Computed values

| crystal | symmetry | case | functional | maximum first-shell bond length around boron [Å] | strain component in the direction normal to (001) [%] |
|---|---|---|---|---|---|
| AlB2N3 | Cmc2_1 | (001) biaxial strain, ε = +3% | r²SCAN | 1.683 | -1.656 |